First-principles data

1. WC-type HfS (space group P-6m2): HSE06 hybrid DFT computed band gap including spin-orbit coupling 0.00 eV
2. monoclinic Np2Tc3Si4 (space group P21/c): r2SCAN meta-GGA computed band gap including spin-orbit coupling 0.00 eV
3. monoclinic Cu6Cd6Al5GeS18 (space group Pm): HSEsol computed band gap including spin-orbit coupling 0.71 eV, ρ 4.19 g/cc, energy above the lowest-energy combination of other phases 51 meV/atom
4. Ca3IrIn (space group Fmmm): r2SCAN meta-GGA computed band gap including spin-orbit coupling 0.00 eV
5. Tl2Cu2SeS3 (space group C2): r2SCAN meta-GGA computed band gap including spin-orbit coupling 0.00 eV
6. monoclinic NiSc3I3 (space group P21/m): r²SCAN+rVV10 computed band gap including spin-orbit coupling 0.00 eV
7. La4CuTe3 (space group Cmmm): r²SCAN+rVV10 computed band gap including spin-orbit coupling 0.00 eV
8. monoclinic ZrTeS (space group Pm): HSE06 hybrid DFT computed band gap including spin-orbit coupling 0.00 eV